Calculated properties

formula; space group; method; result
Al2La3I4; P-3m1, no. 164; r2SCAN meta-GGA; "conventional cell volume 335.3 Å³; number of atoms in the cell 9"
Sn3NiMn2; Cmmm, no. 65; GGA-PBEsol; "cell volume 210.6 Å³; number of formula units Z 2"
WAg2Ni; P4/mmm; HSE06 hybrid DFT; "volume of the unit cell (4 atoms) 61.47 Å³; volume per atom 15.37 Å³"
CdPb3Se2Te2; R3m, no. 160; r2SCAN meta-GGA; unit-cell volume (hexagonal axes, Z = 3) 940.8 Å³
AuLiH2; R-3m, no. 166; MACE-MPA-0 (machine-learned potential); "unit cell volume (hexagonal axes) 134.5 Å³; number of formula units Z 3"
PdVTb3C; P2_1, no. 4; GGA-PBE; volume of the conventional unit cell (24 atoms) 502.6 Å³
BeSnBi2; P3m1; r²SCAN+rVV10; "unit cell volume 913.6 Å³; number of formula units Z 8"
Hf4Os3Au; Im-3m; r2SCAN meta-GGA; "unit cell volume 282.2 Å³; number of atoms in the cell 16; volume per atom 17.64 Å³"
Hf3Ca4O10; I4/mmm, no. 139; mBEEF; volume of the conventional unit cell (Z = 2) 465.6 Å³
FeRb2Te3O12; R-3m, no. 166; r2SCAN meta-GGA; unit cell volume (hexagonal axes, Z = 3) 766.3 Å³
GaAgZr2; P4/mmm, no. 123; r2SCAN meta-GGA; "cell volume V (Z = 1) 76.46 Å³; volume per atom 19.11 Å³"
C4Br2F6Te; C2/c, no. 15; r²SCAN+D3(BJ); "cell volume 953.1 Å³; number of formula units Z 4"
TaNF2; P-42_1m, no. 113; r²SCAN+rVV10; unit-cell volume (8 atoms) 96.56 Å³
TaNi2; P6/mmm; rMS-RPBEl; "volume of the conventional unit cell 38.42 Å³; number of formula units Z 1"
YLiO2; P4/nmm, no. 129; r2SCAN meta-GGA; "volume of the conventional unit cell 98.67 Å³; number of formula units Z 2"
MoCaNa2F8; Pmmm, no. 47; r²SCAN+U; cell volume (12 atoms) 148.8 Å³